Simulation summary

indium gallium telluride In6Ga4Te25 [C2/m] by r2SCAN+rVV10 → elastic shear modulus 13 GPa, elastic modulus (E) 32 GPa
LaRhIn2 intermetallic [Cmcm] by r²SCAN → elastic shear modulus 28.1 GPa, elastic modulus (E) 75.6 GPa, Poisson's ratio σ 0.34, density 8.42 g/cc, bulk modulus B 80.8 GPa, universal elastic anisotropy (AU) 2.6
strontium palladium germanide SrPd5Ge2 [Immm] by r²SCAN → elastic shear modulus 42.9 GPa, elastic modulus (E) 114 GPa, Poisson's ratio σ 0.33, density 8.87 g/cc, bulk modulus B 111 GPa, universal elastic anisotropy (AU) 0.48
scandium arsenide Sc3As2 [P4/m] by r²SCAN → elastic shear modulus 49.3 GPa, elastic modulus (E) 124 GPa, Poisson's ratio σ 0.26, density 4.57 g/cc, bulk modulus B 84.3 GPa, universal elastic anisotropy (AU) 0.04
Sc8CO3N3 [R-3m] by r²SCAN → elastic shear modulus 121 GPa, elastic modulus (E) 293 GPa, Poisson's ratio σ 0.21, density 4.18 g/cc, bulk modulus B 171 GPa, universal elastic anisotropy (AU) 0.08
lutetium tungsten oxide LuWO4 [P2/c] by r2SCAN+U+rVV10 → elastic shear modulus 78 GPa, elastic modulus (E) 204 GPa
ErHCl [R-3m] by r2SCAN+rVV10 → elastic shear modulus 20.5 GPa, elastic modulus (E) 52.3 GPa, Poisson's ratio σ 0.28, density 6.43 g/cc, bulk modulus B 33.2 GPa
Ca2LaCu2Al7 intermetallic [R-3m] by r²SCAN → elastic shear modulus 54.6 GPa, elastic modulus (E) 132 GPa, Poisson's ratio σ 0.21, density 3.83 g/cc, bulk modulus B 75.6 GPa, universal elastic anisotropy (AU) 0.06
Y5Rh2Au intermetallic [I4/mcm] by r²SCAN → elastic shear modulus 18.2 GPa, elastic modulus (E) 50.5 GPa, Poisson's ratio σ 0.39, density 7.22 g/cc, bulk modulus B 72.9 GPa, universal elastic anisotropy (AU) 0.27
rubidium titanium oxide Rb2Ti6O13 [C2/m] by r²SCAN → elastic shear modulus 61 GPa, elastic modulus (E) 158 GPa
potassium beryllium arsenide KBeAs [P4/nmm] by r2SCAN+rVV10 → elastic shear modulus 23 GPa, elastic modulus (E) 56 GPa
CoRh intermetallic [P-6m2] by r²SCAN → elastic shear modulus 113 GPa, elastic modulus (E) 293 GPa, Poisson's ratio σ 0.30, density 10.7 g/cc, bulk modulus B 243 GPa, universal elastic anisotropy (AU) 0.09
Pd6PtAg2 [C2/m] by r²SCAN → elastic shear modulus 47.2 GPa, elastic modulus (E) 129 GPa, Poisson's ratio σ 0.37, density 12.5 g/cc, bulk modulus B 165 GPa, universal elastic anisotropy (AU) 2.0
Zr2Co2Ga3Al7 intermetallic [Pma2] by r²SCAN → elastic shear modulus 82 GPa, elastic modulus (E) 202 GPa
Ti2CrRh intermetallic [P4/mmm] by r²SCAN → elastic shear modulus 89.1 GPa, elastic modulus (E) 227 GPa, Poisson's ratio σ 0.27, density 7.25 g/cc, bulk modulus B 167 GPa, universal elastic anisotropy (AU) 0.03
Y2Mg7Sn intermetallic [P4/mmm] by r²SCAN → elastic shear modulus 22 GPa, elastic modulus (E) 56 GPa
magnesium platinum silicide MgPt7Si2 [I4/mmm] by r2SCAN+rVV10 → elastic shear modulus 78 GPa, elastic modulus (E) 209 GPa
Nb3VMn8 intermetallic [P1] by r²SCAN → elastic shear modulus 89.4 GPa, elastic modulus (E) 207 GPa, Poisson's ratio σ 0.16, density 7.35 g/cc, bulk modulus B 102 GPa, universal elastic anisotropy (AU) 0.04
NbRh3Ga2 intermetallic [P4/mmm] by r²SCAN → elastic shear modulus 104 GPa, elastic modulus (E) 270 GPa, Poisson's ratio σ 0.30, density 10.5 g/cc, bulk modulus B 226 GPa, universal elastic anisotropy (AU) 0.12
sodium strontium oxide Na2SrO2 [P-3m1] by r2SCAN+rVV10 → elastic shear modulus 45 GPa, elastic modulus (E) 111 GPa
CuBO2 [I-42d] by r2SCAN+U → elastic shear modulus 91.6 GPa, elastic modulus (E) 242 GPa
Nb3W4Cr intermetallic [P4/mmm] by r²SCAN → elastic shear modulus 93.6 GPa, elastic modulus (E) 250 GPa, Poisson's ratio σ 0.34, density 13.8 g/cc, bulk modulus B 254 GPa, universal elastic anisotropy (AU) 0.29
Ca2GeSi2 [C2/m] by r²SCAN → elastic shear modulus 29.0 GPa, elastic modulus (E) 73.3 GPa, Poisson's ratio σ 0.26, density 3.06 g/cc, bulk modulus B 50.1 GPa, universal elastic anisotropy (AU) 0.95
Ge9Si [Imm2] by r²SCAN → elastic shear modulus 57 GPa, elastic modulus (E) 136 GPa
Mo8CdCa7Ba8F56 [P1] by r2SCAN+U → elastic shear modulus 20 GPa, elastic modulus (E) 53 GPa
Co2VAl intermetallic [Fm-3m] by r²SCAN → elastic shear modulus 122 GPa, elastic modulus (E) 306 GPa
magnesium titanium tantalum nitride MgTiTaN3 [C2/m] by r²SCAN → elastic shear modulus 180 GPa, elastic modulus (E) 438 GPa
beta-Mo3Gd2O12 [P-421m] by r2SCAN+U → elastic shear modulus 31 GPa, elastic modulus (E) 79 GPa
LaSc2Zn3 intermetallic [P4/mmm] by r²SCAN → elastic shear modulus 32.2 GPa, elastic modulus (E) 83.4 GPa, Poisson's ratio σ 0.29, density 5.65 g/cc, bulk modulus B 66.8 GPa, universal elastic anisotropy (AU) 2.4
tetragonal InTlTe2 [I4/mcm] by r2SCAN+rVV10 → elastic shear modulus 16 GPa, elastic modulus (E) 40 GPa
Ba3Ga2H6P6O18 [R-3] by r²SCAN → elastic shear modulus 33.3 GPa, elastic modulus (E) 85.2 GPa, Poisson's ratio σ 0.28, density 3.77 g/cc, bulk modulus B 62.1 GPa, universal elastic anisotropy (AU) 0.24
Y2MgF8 [C2/m] by r²SCAN → elastic shear modulus 42.3 GPa, elastic modulus (E) 111 GPa, Poisson's ratio σ 0.31, density 4.14 g/cc, bulk modulus B 94.4 GPa, universal elastic anisotropy (AU) 3.4